* Ca12Al14O33 (space group #82): B3LYP (remark: the highest polar mode's) ω_TO(Γ) 919 cm^-1